DFT results

Compound & Space group & System & Method & Remark & Result \\
\hline
Sr6Si2NF & Fm-3m, cubic & holes & r2SCAN + SOC & The undoped crystal's own electrons and holes change the coefficient by 10 μV/K or more up to 10¹⁹ per cm³ at 600 K and up to 10¹⁹ at 900 K, and the second set's often at heavier doping and lower temperature too. Those values hang on the gap, and on giving electrons and holes the same relaxation time. r2SCAN usually makes a gap too narrow. HSE06 gives these bands a gap of 0.38 eV & largest ratio of power factor to scattering time at room temperature 7.5 ×10¹⁰ W/(m K² s); largest ratio of power factor to scattering time at 600 K 20 ×10¹⁰ W/(m K² s); largest ratio of power factor to scattering time at 900 K 33 ×10¹⁰ W/(m K² s) \\
HfMoW2Si4 & Pmmm, orthorhombic & - & HSE06 hybrid DFT & - & calculated bandgap 0.0 eV \\
MnRu2Bi & Fm-3m, cubic & - & r2SCAN+rVV10 & - & V/N 16 Å³/atom \\
antiperovskite Na3OCl & - & point defect Se(Cl) & DD-RSH-CAM & further charges may be stable & trap level E_t − E_v (0/−) 2.62 eV; trap depth E_c − E_t (0/−) 3.36 eV \\
Sc2Te3 & Immm & at 300 K & r2SCAN+rVV10 & - & median group velocity of heat-carrying phonons along the direction of highest thermal conductivity 1.7 km s⁻¹; median relaxation time τ of the heat carriers in the direction of maximum thermal conductivity 21 ps \\
PdSnGe & P4/nmm & - & r2SCAN meta-GGA & - & crystallographic density D_x 8.58 g/cm³; ΔE vs. competing phases 229 meV per atom; cohesive energy E_c 3.85 eV/atom; density of states at the Fermi level 0.48 per eV per atom \\
C-type Y2O3 & - & O(i)–Al(Y) & HSE06 hybrid DFT & - & trap level E_t − E_v (2+/0) 1.03 eV; trap depth E_c − E_t (2+/0) 4.63 eV; trap level E_t − E_v (0/2−) 2.36 eV; trap depth E_c − E_t (0/2−) 3.30 eV \\
c-In2O3 & - & Va(O)–Zr(In) & HSE06 hybrid DFT & - & binding energy E_b (energy cost of separating the pair) for (Zr(In)–Va(O))••• from Zr(In)• + Va(O)•• -1.00 eV; binding energy E_b (energy cost of separating the pair) for (Zr(In)–Va(O))•• from Zr(In)• + Va(O)• -0.80 eV; binding energy E_b (energy cost of separating the pair) for (Zr(In)–Va(O))• from Zr(In)• + Va(O)• + e⁻ -0.57 eV \\
ScCu3Al2 & P6_3/mmc, hexagonal & - & r2SCAN meta-GGA & - & PDOS(E_F) of scandium 3d orbitals per eV per atom of Sc 0.57; PDOS(E_F) of copper 3d orbitals per eV per atom of Cu 0.063; PDOS(E_F) of aluminum 3p orbitals per eV per atom of Al 0.28 \\
Y5RhIn2 & Pbam, orthorhombic & - & r2SCAN meta-GGA & - & ΔH_f -0.6 eV/atom \\
CsNpO4 & P4/mmm, tetragonal & - & r2SCAN shifted to the HSE06 gap & - & calculated absorption onset energy minus bandgap 0.66 eV; direct optical absorption onset E_onset at 10 μm⁻¹ 3.17 eV; direct contribution to the absorption coefficient at 589 nm 0.00 per μm; η_max of an ideal 0.5 μm thick solar cell (direct transitions only) 2.5 % \\
La4MnOSe6 & P6_3mc, hexagonal & at T = 300 K & r2SCAN meta-GGA & - & κ_L ∥ a (within one 100 nm grain) 0.49 W/(m·K); intragrain lattice thermal conductivity along b for a grain size of 100 nm 0.49 W/(m·K); phonon thermal conductivity in the c direction inside one 100 nm grain 0.58 W/(m·K) \\
Ag3AsS4 & Pmn2_1, orthorhombic & - & r2SCAN + SOC & The undoped crystal's own electrons and holes change the coefficient by 10 μV/K or more up to 10¹⁹ per cm³ at 900 K, and the second set's often at heavier doping and lower temperature too. Those values hang on the gap, and on giving electrons and holes the same relaxation time. r2SCAN usually makes a gap too narrow. HSE06 gives these bands a gap of 1.56 eV & thermoelectric power of the undoped crystal at 600 K -504 μV K⁻¹; thermoelectric power of the undoped crystal at 900 K -346 μV K⁻¹ \\
Zr2IrAl & P2_1/m, monoclinic & - & r2SCAN meta-GGA & - & resistivity × MFP, worst axis 23.9 ×10⁻¹⁶ Ω m² \\
thortveitite-type In2Si2O7 & - & (0 1 0) surface, In termination above 2 O, from the bulk band edges & r2SCAN meta-GGA & - & E_vac − E_CBM 3.5 eV \\
SnGeP2 & Ima2 & - & r2SCAN meta-GGA & - & V/N 20 Å³/atom \\
WGe2 & I4/mmm, tetragonal & (001) in-plane biaxial strain of +2% & r2SCAN meta-GGA & - & lowest optical-branch frequency at the BZ center (negative for an imaginary mode) 148.3 cm-1 \\
CsPt(SO4)2 & P-1, triclinic & - & r2SCAN meta-GGA & - & avg. spin mag. moment per Pt (own + induced) 1 μ_B \\
Cr2P5O16 & P2/c, monoclinic & (0 0 1) surface, O termination above O and P & r2SCAN meta-GGA & - & direction-averaged surface stress (tensile positive) 0.7 N/m \\
Mg2MnPuO6 & R3, rhombohedral & - & r2SCAN+U shifted to the HSE06 gap & - & calculated absorption onset energy minus bandgap 0.08 eV; direct optical absorption onset E_onset at 10 μm⁻¹ 2.65 eV; direct contribution to the absorption coefficient at 589 nm 0.00 per μm; η_max of an ideal 0.5 μm thick solar cell (direct transitions only) 10.0 % \\
TaRu & Cmmm & (110) surface, 9.0 Å film & DFT-LDA & doubtful: it includes the strain energy of another functional's geometry & surface energy per unit area 2.5 J m-2 \\
BaPdH4 & Cmcm & - & r2SCAN meta-GGA & - & magnitude of the Pd quadrupole coupling constant 82.5 MHz; maximum palladium nuclear quadrupole resonance (NQR) frequency 22.9 MHz \\
ScVNi2Sn2 & Pmn21 & - & r2SCAN meta-GGA & - & second-order elastic constant C44 65.9 GPa; second-order elastic constant C55 62.4 GPa; second-order elastic constant C66 73.7 GPa \\
hexagonal Hf5Si3(10-10)/zircon-type HfSiO4(101) & - & - & r2SCAN+rVV10 & - & shortest distance across the interface 2.25 Å; interface dipole 1.75 eV \\